Within r²SCAN, the (010) surface of WNiPd (Pmmn) (no spin) is found to have a workfunction of 5.11 eV.
tetragonal Ru4CoAl5 (P4/mmm) was studied in PET-OMat-S (machine-learned potential), where its lowest zone-center optical phonon frequency (negative if imaginary) equals 82.78 cm-1.
BeP2 (P21/c) was studied in r²SCAN, where its mean Bader charge on beryllium atoms equals 1.59 e and its mean Bader charge on phosphorus atoms equals -0.80 e.
orthorhombic La2Ni9Al16 (Immm) was studied in r²SCAN, where its real part of the dielectric constant at a wavelength of 633 nm equals 1.3 and its ε″(633 nm) equals 19.